La2IrAg [No. 160] by HSE06 → cell volume V (hexagonal axes, Z = 3) 354.8 Å³
Hf3PbO8 [No. 121] by SevenNet-l3i5 (machine-learned potential) → unit cell volume (Z = 2) 281.9 Å³, volume per atom 11.74 Å³
BSe (boron monoselenide) [No. 164] by r2SCAN+D3(BJ) → cell volume V 65.56 Å³, number of formula units Z 2
MnPdRuO6 [No. 15] by r2SCAN+U → unit cell volume 378.7 Å³, number of formula units Z 4
LaYAl2O6 [I-42m] by PBEsol → volume of the conventional unit cell 208.4 Å³, number of atoms in the cell 20
Ag2In4Ni2Bi3Sb [No. 5] by MACE-MPA-0 (machine-learned potential) → cell volume 551.8 Å³, number of atoms in the cell 24, volume per atom 22.99 Å³
Zr2RhIr [No. 63] by r²SCAN → unit cell volume 292.0 Å³, number of atoms in the cell 16, volume per atom 18.25 Å³
WRu2Al [No. 225] by PBE → volume of the unit cell 230.1 Å³, number of formula units Z 4, volume per atom 14.38 Å³